Formula & Symmetry & Method & Unit cell volume [Å³] & Number of formula units Z \\
\hline
Hf3 N2 Ti1 & Amm2 & PET-OMat-S (machine-learned potential) & 176.9 & 2 \\